Simulation summary

Zr3GeO8(101) with a ZrRu(110) overlayer, fit 2; r2SCAN+rVV10 (remark: this method failed a lab check: work of separation); interfacial work of separation: 2.87 J m-2
Lu2WO6(100) with a WC(11-20) overlayer; r2SCAN+rVV10 (remark: this method failed a lab check: work of separation); interfacial work of separation: 2.29 J m-2